DFT results

| crystal | symmetry | case | functional | E_surf [J/m²] |
|---|---|---|---|---|
| Ir8Pd3Hg4Ga3Al6 | Pmm2 | (001) surface | r²SCAN | 0.38 |